According to r2SCAN with HSE06 band edges, a Co_Si center in tetragonal silicon(IV) sulfide in I-42d has an unpaired electron count at charge +1 of 0.00, an unpaired electron count at charge 0 of 3, an unpaired electron count at charge -1 of 4 and an unpaired electron count at charge -2 of 3.
At the r2SCAN with HSE06 band edges level, Sb on Sn's site in La3Ga5SnO14 in P321 (remark: By its imaginary polar vibration the perfect crystal would distort at 0 K, and these numbers are for the undistorted form) shows an unpaired electron count at charge +1 of 0.00, an unpaired electron count at charge 0 of 1 and an unpaired electron count at charge -1 of 0.00.
At the r2SCAN with HSE06 band edges level, a C_i center in magnesium monoxide (MgO) shows an unpaired electron count at charge +4 of 0.00 and an unpaired electron count at charge +3 of 1.
At the r2SCAN with HSE06 band edges level, In on Sn's site in Ca2Sn in Pnma shows an unpaired electron count at charge 0 of 1 and an unpaired electron count at charge -1 of 0.00.
At the r2SCAN+rVV10 with HSE06 band edges level, a H_i center in Rb2SeI2Cl4 in I4/m shows an unpaired electron count at charge +1 of 0.00, an unpaired electron count at charge 0 of 1 and an unpaired electron count at charge -1 of 0.00.
According to r2SCAN+rVV10 with HSE06 band edges, Tl on Cu's site in TlCuThSe3 in Cmcm (remark: further charges may be stable) has an unpaired electron count at charge +2 of 0.00, an unpaired electron count at charge 0 of 0.00 and an unpaired electron count at charge -3 of 1.
According to r2SCAN with HSE06 band edges, a N_i center in Hf3O3N2 in Cmcm (remark: further charges may be stable) has an unpaired electron count at charge +3 of 0.00, an unpaired electron count at charge +1 of 2, an unpaired electron count at charge 0 of 1, an unpaired electron count at charge -1 of 0.00 and an unpaired electron count at charge -3 of 0.00.
At the r2SCAN with HSE06 band edges level, an Al_Sn center in lutetium stannate (Lu2Sn2O7) in Fd-3m (remark: further charges may be stable) shows an unpaired electron count at charge +2 of 1, an unpaired electron count at charge 0 of 1 and an unpaired electron count at charge -1 of 0.00.